Q: What does r2SCAN+SOC give for TlAsO₃ (No. 148)?
A: The spin splitting of the valence band is 0.00 meV, the linear-in-k valence-band spin-splitting parameter is 0.00 eV Å, the spin splitting Δ_CB is 0.00 meV and the conduction-band spin-splitting coefficient α is 0.00 eV Å.

Task: estimate the r2SCAN+rVV10 shifted to the HSE06 gap result for C₁₁H₁₄ClNOS (No. 4).
Answer: n(0) 1.79, high-frequency dielectric constant ε_∞ 3.21, 589 nm refractive index 1.86, long-wavelength birefringence 0.410, optical birefringence at 589 nm 0.524 and Abbe number V_d 13